Q: What does r2SCAN give for Zr3Rh2AuAl3 [P-62m, hexagonal]?
A: The plasma frequency is 3.17 eV, the Fermi velocity vF (rms) is 5.72 ×10⁵ m/s, the resistivity–mean free path product (ρλ) is 29.3 ×10⁻¹⁶ Ω m², the ωp,min is 1.07 eV, the maximum plasma frequency is 5.28 eV and the figure of merit ρλ along the optimal transport axis is 10.8 ×10⁻¹⁶ Ω m².

Q: What does r2SCAN give for Ca3AgSi3 [C2/m, monoclinic]?
A: The plasma frequency is 2.54 eV, the Fermi velocity vF (rms) is 5.18 ×10⁵ m/s, the resistivity–mean free path product (ρλ) is 40.9 ×10⁻¹⁶ Ω m², the ωp,min is 1.20 eV, the maximum plasma frequency is 3.42 eV and the figure of merit ρλ along the optimal transport axis is 24.1 ×10⁻¹⁶ Ω m².

Q: What does r2SCAN give for BaOsGa3 [Pm-3m, cubic]?
A: The plasma frequency is 2.95 eV, the Fermi velocity vF (rms) is 4.57 ×10⁵ m/s and the resistivity–mean free path product (ρλ) is 26.5 ×10⁻¹⁶ Ω m².

Task: estimate the r²SCAN+rVV10 result for In2Bi [P63/mmc].
Answer: plasma frequency 6.41 eV, Fermi velocity vF (rms) 10.7 ×10⁵ m/s, resistivity–mean free path product (ρλ) 13.6 ×10⁻¹⁶ Ω m², ωp,min 6.40 eV, maximum plasma frequency 6.42 eV and figure of merit ρλ along the optimal transport axis 13.3 ×10⁻¹⁶ Ω m²

Task: estimate the r2SCAN result for Mg3Rh2Au [Cmmm, orthorhombic].
Answer: plasma frequency 4.98 eV, Fermi velocity vF (rms) 8.20 ×10⁵ m/s, resistivity–mean free path product (ρλ) 17.3 ×10⁻¹⁶ Ω m², ωp,min 4.00 eV, maximum plasma frequency 5.43 eV and figure of merit ρλ along the optimal transport axis 15.0 ×10⁻¹⁶ Ω m²

Task: estimate the r2SCAN result for Mg4NiIn [C2/c].
Answer: plasma frequency 4.61 eV, Fermi velocity vF (rms) 6.49 ×10⁵ m/s, resistivity–mean free path product (ρλ) 16.5 ×10⁻¹⁶ Ω m², ωp,min 4.08 eV, maximum plasma frequency 5.09 eV and figure of merit ρλ along the optimal transport axis 14.1 ×10⁻¹⁶ Ω m²

Task: estimate the r2SCAN result for Y12Co6Ag [Im-3, cubic].
Answer: plasma frequency 1.54 eV, Fermi velocity vF (rms) 1.60 ×10⁵ m/s, resistivity–mean free path product (ρλ) 38.1 ×10⁻¹⁶ Ω m² and current spin polarization -4 %

Q: What does r2SCAN give for AgZn5 [Amm2, orthorhombic]?
A: The plasma frequency is 7.84 eV, the Fermi velocity vF (rms) is 12.9 ×10⁵ m/s, the resistivity–mean free path product (ρλ) is 10.9 ×10⁻¹⁶ Ω m², the ωp,min is 7.64 eV, the maximum plasma frequency is 8.14 eV and the figure of merit ρλ along the optimal transport axis is 10.1 ×10⁻¹⁶ Ω m².

Task: estimate the r2SCAN result for L21 GdAu2In.
Answer: plasma frequency 5.71 eV, Fermi velocity vF (rms) 8.17 ×10⁵ m/s and resistivity–mean free path product (ρλ) 13.5 ×10⁻¹⁶ Ω m²

Task: estimate the r2SCAN result for BaIr2As2 [C2/c, monoclinic].
Answer: plasma frequency 2.17 eV, Fermi velocity vF (rms) 3.69 ×10⁵ m/s, resistivity–mean free path product (ρλ) 40.8 ×10⁻¹⁶ Ω m², ωp,min 1.77 eV, maximum plasma frequency 2.59 eV and figure of merit ρλ along the optimal transport axis 28.9 ×10⁻¹⁶ Ω m²

Q: What does r2SCAN give for Y3AgZn3 [C2/m, monoclinic]?
A: The plasma frequency is 2.99 eV, the Fermi velocity vF (rms) is 3.07 ×10⁵ m/s, the resistivity–mean free path product (ρλ) is 18.8 ×10⁻¹⁶ Ω m², the ωp,min is 1.94 eV, the maximum plasma frequency is 4.15 eV and the figure of merit ρλ along the optimal transport axis is 10.2 ×10⁻¹⁶ Ω m².

Task: estimate the r2SCAN result for La3Ni4P4O2 [I4/mmm].
Answer: plasma frequency 3.69 eV, Fermi velocity vF (rms) 4.85 ×10⁵ m/s, resistivity–mean free path product (ρλ) 18.1 ×10⁻¹⁶ Ω m², ωp,min 0.32 eV, maximum plasma frequency 4.52 eV and figure of merit ρλ along the optimal transport axis 12.1 ×10⁻¹⁶ Ω m²